First-principles data

Calculations on O1 S8 (P21, no. 4) with r2SCAN+D4 yield a lattice energy of 105.9 kJ/mol.